Computed values

With optB88-vdW, we obtain for TlCdInI2Br4 (space group C2) a conventional cell volume (Z = 2) of 659.0 Å³ and a volume per atom of 36.61 Å³.
With r2SCAN meta-GGA, we obtain for NbGa2 (space group P6/mmm) a conventional cell volume of 48.14 Å³ and a number of formula units Z of 1.
With r2SCAN meta-GGA, we obtain for tetragonal V9Ru3Au4 (space group P4mm, No. 99) a conventional cell volume of 231.0 Å³, a number of formula units Z of 1 and a volume per atom of 14.44 Å³.
Calculations on TiIr2RhAl4 (space group R-3m) with DFT (PBEsol) (remark: not the ground state) yield a conventional cell volume (hexagonal axes) of 331.7 Å³, a number of atoms in the cell of 24 and a volume per atom of 13.82 Å³.
Calculations on tetragonal Ga5PSb4 (space group I-4, No. 82) with DFT-LDA yield a conventional cell volume of 517.5 Å³ and a number of formula units Z of 2.
With DFT (PBEsol), we obtain for cubic RuCuP (space group F-43m, No. 216) a conventional cell volume of 158.4 Å³ and a number of atoms in the cell of 12.
With DFT (PBE), we obtain for B2 ScAg (space group Pm-3m, No. 221) a conventional cell volume (2 atoms) of 40.43 Å³.
With r2SCAN meta-GGA, we obtain for tetragonal CaZn12 (space group I4/mmm, No. 139) a conventional cell volume of 399.1 Å³, a number of atoms in the cell of 26 and a volume per atom of 15.35 Å³.